First-principles data

DFT-r2SCAN predicts that CoNiPd<sub>3</sub> in P2<sub>1</sub>/m, no. 11 has a ΔE<sub>hull</sub> of 34 meV atom⁻¹, an atomization energy per atom of 4.33 eV per atom, an electronic density of states at the Fermi level N(E<sub>F</sub>) of 0.91 per eV per atom, an unrenormalised electronic heat capacity coefficient of 10.75 mJ/(mol K²) and a mass density of 10.8 g cm⁻³. DFT-r2SCAN gives AgS<sub>2</sub> in P2/c, no. 13 a ΔE<sub>hull</sub> of 72 meV atom⁻¹, an atomization energy per atom of 2.93 eV per atom, an electronic density of states at the Fermi level N(E<sub>F</sub>) of 0.15 per eV per atom, an unrenormalised electronic heat capacity coefficient of 1.05 mJ/(mol K²) and a mass density of 4.55 g cm⁻³. DFT-r2SCAN predicts that DyRu4B4 in No. 142 has a ΔE<sub>hull</sub> of 0.0 meV atom⁻¹, an electronic density of states at the Fermi level N(E<sub>F</sub>) of 0.77 per eV per atom, an unrenormalised electronic heat capacity coefficient of 16.29 mJ/(mol K²) and a mass density of 9.77 g cm⁻³. DFT-r2SCAN gives Nb<sub>6</sub>NiRu in I4/mmm, no. 139 a ΔE<sub>hull</sub> of 102 meV atom⁻¹, an atomization energy per atom of 6.28 eV per atom, an electronic density of states at the Fermi level N(E<sub>F</sub>) of 1.11 per eV per atom, an unrenormalised electronic heat capacity coefficient of 20.88 mJ/(mol K²) and a mass density of 8.98 g cm⁻³. DFT-r2SCAN gives Y<sub>3</sub>Mg<sub>3</sub>PdCuGa in P-6, no. 174 a ΔE<sub>hull</sub> of 20 meV atom⁻¹, an atomization energy per atom of 3.63 eV per atom, an electronic density of states at the Fermi level N(E<sub>F</sub>) of 0.83 per eV per atom, an unrenormalised electronic heat capacity coefficient of 17.55 mJ/(mol K²) and a mass density of 4.88 g cm⁻³. DFT-r2SCAN predicts that SrNi<sub>3</sub>P<sub>3</sub> in Pm-3n, no. 223 has a ΔE<sub>hull</sub> of 97 meV atom⁻¹, an atomization energy per atom of 4.38 eV per atom, an electronic density of states at the Fermi level N(E<sub>F</sub>) of 0.60 per eV per atom, an unrenormalised electronic heat capacity coefficient of 9.87 mJ/(mol K²) and a mass density of 5.04 g cm⁻³. DFT-r2SCAN gives Hf<sub>2</sub>ZrNi<sub>4</sub>As<sub>4</sub> in Pm, no. 6 a ΔE<sub>hull</sub> of 18 meV atom⁻¹, an atomization energy per atom of 5.22 eV per atom, an electronic density of states at the Fermi level N(E<sub>F</sub>) of 0.16 per eV per atom, an unrenormalised electronic heat capacity coefficient of 4.2 mJ/(mol K²), a mass density of 9.32 g cm⁻³ and a DFT+SOC formation energy of -0.810 eV per atom. DFT-r2SCAN predicts that La<sub>2</sub>AgAu<sub>4</sub>Ga<sub>3</sub> in P-4m2, no. 115 has a ΔE<sub>hull</sub> of 44 meV atom⁻¹, an atomization energy per atom of 3.95 eV per atom, an electronic density of states at the Fermi level N(E<sub>F</sub>) of 0.50 per eV per atom, an unrenormalised electronic heat capacity coefficient of 11.8 mJ/(mol K²), a mass density of 10.77 g cm⁻³ and a DFT+SOC formation energy of -0.679 eV per atom. DFT-r2SCAN predicts that Y<sub>6</sub>MnGa<sub>2</sub> in P-62m, no. 189 has a ΔE<sub>hull</sub> of 61 meV atom⁻¹, an atomization energy per atom of 4.05 eV per atom, an electronic density of states at the Fermi level N(E<sub>F</sub>) of 0.70 per eV per atom, an unrenormalised electronic heat capacity coefficient of 14.76 mJ/(mol K²) and a mass density of 4.99 g cm⁻³. DFT-r2SCAN predicts that YRh4In3 in P4/mmm has a ΔE<sub>hull</sub> of 0.0 meV atom⁻¹, an atomization energy per atom of 4.82 eV per atom, an electronic density of states at the Fermi level N(E<sub>F</sub>) of 0.23 per eV per atom, an unrenormalised electronic heat capacity coefficient of 4.40 mJ/(mol K²) and a mass density of 10.21 g cm⁻³. r2SCAN+U predicts that FeRu<sub>2</sub>O<sub>6</sub> in P4<sub>2</sub>/mnm, no. 136 has a ΔE<sub>hull</sub> of 0.0 meV atom⁻¹, an electronic density of states at the Fermi level N(E<sub>F</sub>) of 0.20 per eV per atom, an unrenormalised electronic heat capacity coefficient of 4.23 mJ/(mol K²) and a mass density of 6.21 g cm⁻³. DFT-r2SCAN predicts that Mg5Cu3 in P4/mmm has a ΔE<sub>hull</sub> of 48 meV atom⁻¹, an atomization energy per atom of 2.58 eV per atom, an electronic density of states at the Fermi level N(E<sub>F</sub>) of 0.27 per eV per atom, an unrenormalised electronic heat capacity coefficient of 5.04 mJ/(mol K²) and a mass density of 3.83 g cm⁻³. DFT-r2SCAN gives V<sub>5</sub>MnRu<sub>6</sub> in Cmmm, no. 65 a ΔE<sub>hull</sub> of 14 meV atom⁻¹, an atomization energy per atom of 5.68 eV per atom, an electronic density of states at the Fermi level N(E<sub>F</sub>) of 0.80 per eV per atom, an unrenormalised electronic heat capacity coefficient of 22.7 mJ/(mol K²) and a mass density of 9.45 g cm⁻³. DFT-r2SCAN predicts that Rb2Na(CO3)2 in R-3m has a ΔE<sub>hull</sub> of 15 meV atom⁻¹, an atomization energy per atom of 4.90 eV per atom, an electronic density of states at the Fermi level N(E<sub>F</sub>) of 0.64 per eV per atom, an unrenormalised electronic heat capacity coefficient of 16.6 mJ/(mol K²) and a mass density of 3.23 g cm⁻³. DFT-r2SCAN predicts that La<sub>3</sub>YIr<sub>8</sub> in R3m, no. 160 has a ΔE<sub>hull</sub> of 15 meV atom⁻¹, an atomization energy per atom of 6.86 eV per atom, an electronic density of states at the Fermi level N(E<sub>F</sub>) of 0.35 per eV per atom, an unrenormalised electronic heat capacity coefficient of 9.8 mJ/(mol K²), a mass density of 15.07 g cm⁻³ and a DFT+SOC formation energy of -0.787 eV per atom. DFT-r2SCAN predicts that Ca<sub>2</sub>Ni<sub>7</sub>InP<sub>3</sub> in I-4m2, no. 119 has a ΔE<sub>hull</sub> of 10 meV atom⁻¹, an atomization energy per atom of 4.45 eV per atom, an electronic density of states at the Fermi level N(E<sub>F</sub>) of 0.53 per eV per atom, an unrenormalised electronic heat capacity coefficient of 16.4 mJ/(mol K²) and a mass density of 6.28 g cm⁻³. DFT-r2SCAN gives La3Y2Mg in P4/mmm a ΔE<sub>hull</sub> of 38 meV atom⁻¹, an atomization energy per atom of 3.64 eV per atom, an electronic density of states at the Fermi level N(E<sub>F</sub>) of 0.83 per eV per atom, an unrenormalised electronic heat capacity coefficient of 11.70 mJ/(mol K²) and a mass density of 4.94 g cm⁻³. DFT-r2SCAN gives Sc<sub>3</sub>As in Pnma, no. 62 a ΔE<sub>hull</sub> of 7 meV atom⁻¹, an atomization energy per atom of 4.56 eV per atom, an electronic density of states at the Fermi level N(E<sub>F</sub>) of 0.53 per eV per atom, an unrenormalised electronic heat capacity coefficient of 4.96 mJ/(mol K²) and a mass density of 4.00 g cm⁻³. DFT-r2SCAN gives YTiP in P4/nmm, no. 129 a ΔE<sub>hull</sub> of 20 meV atom⁻¹, an atomization energy per atom of 5.29 eV per atom, an electronic density of states at the Fermi level N(E<sub>F</sub>) of 0.52 per eV per atom, an unrenormalised electronic heat capacity coefficient of 3.72 mJ/(mol K²) and a mass density of 4.90 g cm⁻³. DFT-r2SCAN predicts that Fe<sub>2</sub>Pd<sub>9</sub>In in P4/mmm, no. 123 has a ΔE<sub>hull</sub> of 12 meV atom⁻¹, an atomization energy per atom of 4.31 eV per atom, an electronic density of states at the Fermi level N(E<sub>F</sub>) of 0.53 per eV per atom, an unrenormalised electronic heat capacity coefficient of 15.0 mJ/(mol K²) and a mass density of 10.99 g cm⁻³. DFT-r2SCAN gives MgNi<sub>9</sub>In<sub>2</sub> in R-3m, no. 166 a ΔE<sub>hull</sub> of 91 meV atom⁻¹, an atomization energy per atom of 4.06 eV per atom, an electronic density of states at the Fermi level N(E<sub>F</sub>) of 0.74 per eV per atom, an unrenormalised electronic heat capacity coefficient of 21.0 mJ/(mol K²) and a mass density of 8.35 g cm⁻³. DFT-r2SCAN predicts that Nb<sub>4</sub>Ru<sub>5</sub>Al in P4/mmm, no. 123 has a ΔE<sub>hull</sub> of 90 meV atom⁻¹, an atomization energy per atom of 6.48 eV per atom, an electronic density of states at the Fermi level N(E<sub>F</sub>) of 0.68 per eV per atom, an unrenormalised electronic heat capacity coefficient of 16.1 mJ/(mol K²) and a mass density of 9.80 g cm⁻³. r2SCAN+rVV10 gives Mg3InSe4 in P-43m a ΔE<sub>hull</sub> of 148 meV atom⁻¹, an atomization energy per atom of 3.48 eV per atom, an electronic density of states at the Fermi level N(E<sub>F</sub>) of 0.29 per eV per atom, an unrenormalised electronic heat capacity coefficient of 5.52 mJ/(mol K²) and a mass density of 3.75 g cm⁻³. r2SCAN+rVV10 gives K<sub>2</sub>AcPaTe<sub>4</sub> in P2/m, no. 10 a ΔE<sub>hull</sub> of 37 meV atom⁻¹, an atomization energy per atom of 4.25 eV per atom, an electronic density of states at the Fermi level N(E<sub>F</sub>) of 0.23 per eV per atom, an unrenormalised electronic heat capacity coefficient of 4.40 mJ/(mol K²), a mass density of 5.65 g cm⁻³ and a DFT+SOC formation energy of -1.411 eV per atom. DFT-r2SCAN predicts that MgPd<sub>2</sub>Al in Fm-3m, no. 225 has a ΔE<sub>hull</sub> of 0.0 meV atom⁻¹, an atomization energy per atom of 4.21 eV per atom, an electronic density of states at the Fermi level N(E<sub>F</sub>) of 0.36 per eV per atom, an unrenormalised electronic heat capacity coefficient of 3.36 mJ/(mol K²) and a mass density of 7.40 g cm⁻³. DFT-r2SCAN predicts that Zr<sub>5</sub>Pb<sub>3</sub>S in P6<sub>3</sub>/mcm, no. 193 has a ΔE<sub>hull</sub> of 0.0 meV atom⁻¹, an atomization energy per atom of 5.20 eV per atom, an electronic density of states at the Fermi level N(E<sub>F</sub>) of 0.43 per eV per atom, an unrenormalised electronic heat capacity coefficient of 9.18 mJ/(mol K²), a mass density of 9.39 g cm⁻³ and a DFT+SOC formation energy of -0.783 eV per atom. DFT-r2SCAN gives SrIrIn3Ga in Pmma a ΔE<sub>hull</sub> of 0.0 meV atom⁻¹, an atomization energy per atom of 3.70 eV per atom, an electronic density of states at the Fermi level N(E<sub>F</sub>) of 0.29 per eV per atom, an unrenormalised electronic heat capacity coefficient of 4.08 mJ/(mol K²), a mass density of 8.41 g cm⁻³ and a DFT+SOC formation energy of -0.539 eV per atom. DFT-r2SCAN predicts that Ba<sub>2</sub>CuZn<sub>6</sub>Al in R-3m, no. 166 has a ΔE<sub>hull</sub> of 45 meV atom⁻¹, an atomization energy per atom of 2.26 eV per atom, an electronic density of states at the Fermi level N(E<sub>F</sub>) of 0.49 per eV per atom, an unrenormalised electronic heat capacity coefficient of 11.5 mJ/(mol K²) and a mass density of 5.79 g cm⁻³. DFT-r2SCAN predicts that K<sub>3</sub>LiHg<sub>2</sub>F<sub>9</sub> in P-3m1, no. 164 has a ΔE<sub>hull</sub> of 29 meV atom⁻¹, an atomization energy per atom of 3.16 eV per atom, an electronic density of states at the Fermi level N(E<sub>F</sub>) of 0.15 per eV per atom, an unrenormalised electronic heat capacity coefficient of 5.2 mJ/(mol K²), a mass density of 4.95 g cm⁻³ and a DFT+SOC formation energy of -2.293 eV per atom. DFT-r2SCAN predicts that Hf<sub>2</sub>ZrSb in Cmcm, no. 63 has a ΔE<sub>hull</sub> of 8 meV atom⁻¹, an atomization energy per atom of 5.73 eV per atom, an electronic density of states at the Fermi level N(E<sub>F</sub>) of 0.78 per eV per atom, an unrenormalised electronic heat capacity coefficient of 7.36 mJ/(mol K²), a mass density of 10.5 g cm⁻³ and a DFT+SOC formation energy of -0.490 eV per atom. DFT-r2SCAN gives HfZn<sub>2</sub>In in P4/mmm, no. 123 a ΔE<sub>hull</sub> of 0.0 meV atom⁻¹, an atomization energy per atom of 3.18 eV per atom, an electronic density of states at the Fermi level N(E<sub>F</sub>) of 0.30 per eV per atom, an unrenormalised electronic heat capacity coefficient of 2.84 mJ/(mol K²), a mass density of 9.93 g cm⁻³ and a DFT+SOC formation energy of -0.251 eV per atom. r2SCAN+rVV10 gives SrLa<sub>3</sub>Se<sub>4</sub> in Cmmm, no. 65 a ΔE<sub>hull</sub> of 32 meV atom⁻¹, an atomization energy per atom of 5.45 eV per atom, an electronic density of states at the Fermi level N(E<sub>F</sub>) of 0.50 per eV per atom, an unrenormalised electronic heat capacity coefficient of 9.52 mJ/(mol K²) and a mass density of 5.97 g cm⁻³.